DFT results

r2SCAN+rVV10 run on film of FeAl₆(001) [Cmcm] on MoS₂(0001) [P6₃/mmc] (remark: this method failed a lab check: work of separation) finished: work of interfacial separation = 0.579 J m⁻²